{"formula": "rhombohedral AlZnScO₄", "sg": "R3m", "case": "+2.4% uniaxial strain along [0001], other dimensions held", "xc": "HSE06+BSE", "Eb (lowest direct exciton) [eV]": 0.479, "lowest bright exciton energy [eV]": 4.380, "RI at 589 nm (incl. excitons)": 2.011}
{"formula": "rhombohedral SnCsF₃", "sg": "R3c", "xc": "G0W0+BSE", "Eb (lowest direct exciton) [eV]": 1.018, "lowest bright exciton energy [eV]": 5.198, "RI at 589 nm (incl. excitons)": 1.710}
{"formula": "triclinic AsCl₂Br", "sg": "P1", "xc": "G0W0+BSE", "Eb (lowest direct exciton) [eV]": 0.859, "lowest bright exciton energy [eV]": 3.263, "RI at 589 nm (incl. excitons)": 2.181}
{"formula": "cubic NbHfSrNaO₆", "sg": "F-43m", "xc": "HSE06+BSE", "Eb (lowest direct exciton) [eV]": 0.682, "RI at 589 nm (incl. excitons)": 2.200}
{"formula": "KSeO2F", "sg": "P21/m", "case": "+1.6% uniaxial strain along [100], other dimensions held", "xc": "G0W0+BSE", "Eb (lowest direct exciton) [eV]": 2.688, "lowest bright exciton energy [eV]": 4.517, "RI at 589 nm (incl. excitons)": 1.574}
{"formula": "rhombohedral PTlF₆", "sg": "R-3", "xc": "HSE06+BSE", "Eb (lowest direct exciton) [eV]": 2.415, "lowest bright exciton energy [eV]": 5.532, "RI at 589 nm (incl. excitons)": 1.516}
{"formula": "trigonal Al₂CaGe₂O₈", "sg": "P-3", "xc": "HSE06+BSE", "Eb (lowest direct exciton) [eV]": 0.925, "lowest bright exciton energy [eV]": 4.859, "RI at 589 nm (incl. excitons)": 1.737, "expt.": "Al2CaGe2O8 (phase not stated): refractive index 1.647 (at 589 nm, greatest principal value)"}
{"formula": "Cs2LiInF6", "sg": "P-3m1", "case": "+2.25% shear strain between [11-20] and [0001]", "xc": "HSE06+BSE", "Eb (lowest direct exciton) [eV]": 2.288, "lowest bright exciton energy [eV]": 5.811, "RI at 589 nm (incl. excitons)": 1.546}
{"formula": "HgO", "sg": "P3221", "case": "+2.4% uniaxial strain along [0001], other dimensions held", "xc": "HSE06+BSE", "Eb (lowest direct exciton) [eV]": 0.407}
{"formula": "monoclinic SrGeP₂O₈", "sg": "C2/m", "xc": "HSE06+BSE", "Eb (lowest direct exciton) [eV]": 1.215, "RI at 589 nm (incl. excitons)": 1.745}
{"formula": "SbTeBr", "sg": "P3m1", "case": "sheet, 2 layers", "xc": "HSE06+BSE", "Eb (lowest direct exciton) [eV]": 0.276, "lowest bright exciton energy [eV]": 1.033}
{"formula": "rhombohedral MoH₃F₃", "sg": "R3m", "case": "at 4 GPa", "xc": "G0W0+BSE", "Eb (lowest direct exciton) [eV]": 2.247, "lowest bright exciton energy [eV]": 3.252, "RI at 589 nm (incl. excitons)": 2.081}